DFT results

Within PET-MAD-S 1.6 (machine-learned potential), rhombohedral Mg₇Se₂Te₅ (R3m) is found to have a cell volume (hexagonal axes, Z = 3) of 1322 Å³.
Within r2SCAN+rVV10, Mg3Te4 (R-3m) is found to have a cell volume (hexagonal axes) of 569.5 Å³ and a number of atoms in the cell of 21.
Within DFT-r2SCAN, monoclinic Y₃GeS₂ (C2/c) is found to have a unit cell volume (Z = 4) of 544.9 Å³.
tetragonal LaPtInGa₂ (P4/nmm) was studied in DFT-r2SCAN, where its unit cell volume (10 atoms) equals 215.5 Å³.
Within rVV10, Rb2ZrF6 (P-3m1) is found to have a unit cell volume (Z = 1) of 155.1 Å³.
Within r2SCAN0, D022 TiAl₃ (I4/mmm) is found to have a cell volume (Z = 2) of 123.7 Å³.
orthorhombic ZrFeAs (Pnma) was studied in DFT-r2SCAN, where its volume of the conventional unit cell equals 192.1 Å³ and its number of atoms in the cell equals 12.
Within r2SCAN+rVV10, triclinic C₂₄H₂₀Br₂N₂O₄ (P1̄) is found to have a unit cell volume (Z = 1) of 519.5 Å³.
orthorhombic Sc₃RuC₄ (Immm) was studied in DFT-PBEsol, where its unit-cell volume (Z = 2) equals 179.7 Å³.
Within SevenNet-l3i5 (machine-learned potential), trigonal AuGaSe₂ (P3m1) is found to have a unit cell volume (Z = 1) of 106.7 Å³.
BeSiAsP (Cc) was studied in DFT-HSE06, where its volume of the conventional unit cell equals 282.7 Å³ and its number of formula units Z equals 4.
Within DFT-HSE06, Ce2Rh (R-3m) is found to have a conventional cell volume (hexagonal axes) of 208.1 Å³ and a number of formula units Z of 3.